First-principles data

[r2SCAN+U] MgMnSi2O6 (space group C2/c): unit-cell volume = 457.6 Å³, number of formula units Z = 4
[r2SCAN+D3(BJ)] C22H32Se4 (space group P-1): unit-cell volume (58 atoms) = 541.0 Å³, volume per atom = 9.328 Å³
[DFT-r2SCAN] La2NiGeO6 (space group R-3): volume of the unit cell (hexagonal axes, Z = 3) = 351.6 Å³
[PET-OMat-S (machine-learned potential)] hcp Y (space group P63/mmc): cell volume = 65.72 Å³, number of atoms in the cell = 2, volume per atom = 32.86 Å³